Calculated properties

- EuTc2O8 [P-3m1]: r2SCAN+rVV10 d_NN(Tc–O) 1.69 Å, d_NN(Eu–O) 2.38 Å
- RbTl2TiCl6 [P-1]: r2SCAN+U+rVV10 d_NN(Ti–Cl) 2.41 Å, d_NN(Tl–Cl) 3.12 Å, d_NN(Rb–Cl) 3.15 Å
- actinium bismuth nitride Ac2BiN [P4/nmm]: r2SCAN+rVV10 d_NN(Ac–N) 2.38 Å, d_NN(Ac–Bi) 3.53 Å
- half-Heusler ErPdSb: r2SCAN d_NN(Er–Pd) 2.82 Å, d_NN(Pd–Sb) 2.82 Å
- Ce3Ni2B2N3 [I4/mmm]: r2SCAN d_NN(B–N) 1.47 Å, d_NN(Ni–B) 2.14 Å, d_NN(Ce–N) 2.43 Å
- scandium cobalt boride ScCoB [Pnma]: r2SCAN d_NN(Co–B) 1.98 Å, d_NN(Sc–B) 2.53 Å
- Ca3Mg9Zn2 intermetallic [Immm]: r2SCAN d_NN(Mg–Zn) 2.85 Å, d_NN(Mg–Mg) 2.95 Å, d_NN(Ca–Zn) 3.17 Å, d_NN(Ca–Mg) 3.33 Å
- ScPd5Au6 intermetallic [Immm]: r2SCAN d_NN(Sc–Pd) 2.79 Å, d_NN(Pd–Au) 2.80 Å